{"formula": "Tl3U2VSe6", "sg": "C2/m", "xc": "r2SCAN+rVV10", "shortest V–Se bond length [Å]": 2.72, "shortest U–Se bond length [Å]": 2.86, "shortest Tl–Se bond length [Å]": 3.26}
{"formula": "C11H13ClN2O", "sg": "#2", "xc": "r2SCAN+rVV10", "shortest H–O bond length [Å]": 1.01, "shortest H–N bond length [Å]": 1.04, "shortest C–H bond length [Å]": 1.08, "shortest C–O bond length [Å]": 1.31, "shortest C–N bond length [Å]": 1.34, "first-neighbor distance r(C–C) [Å]": 1.39}